bilayer with zirconium disulfide on top of molybdenum disulfide by HSE06 with r2SCAN's spin-orbit shift → theoretical band gap of MoS2 2.07 eV, theoretical band gap of ZrS2 1.98 eV
bilayer with MoTeS on top of Mo0.5W0.5S2 by HSE06 with r2SCAN's spin-orbit shift → theoretical band gap of Mo0.5W0.5S2 2.05 eV, theoretical band gap of MoTeS 1.49 eV
Mg(OH)2 on HfSe2 by HSE06 with r2SCAN's spin-orbit shift (remark: unreliable, as it has next to no gap) → theoretical band gap of HfSe2 1.13 eV, theoretical band gap of Mg(OH)2 4.69 eV
ZrSe2 on PtTeSe by HSE06 with r2SCAN's spin-orbit shift → theoretical band gap of PtTeSe 1.13 eV, theoretical band gap of ZrSe2 1.08 eV
bilayer with ZrSeS on top of tin diselenide by HSE06 with r2SCAN's spin-orbit shift → theoretical band gap of SnSe2 1.45 eV, theoretical band gap of ZrSeS 1.38 eV
bilayer with gallium(II) sulfide on top of zirconium nitride bromide by HSE06 with r2SCAN's spin-orbit shift → theoretical band gap of ZrNBr 2.579 eV, theoretical band gap of GaS 3.297 eV